r²SCAN+rVV10 run on amorphous Ta78Hf17Si5 oxide (remark: a learned potential made the glass) finished: density d = 7.82 g/cm^3
r²SCAN+rVV10 run on Ti-Zr-Te-O glass (cation ratio Ti:Zr:Te = 35:6:59) (remark: a learned potential made the glass) finished: density d = 4.99 g/cm^3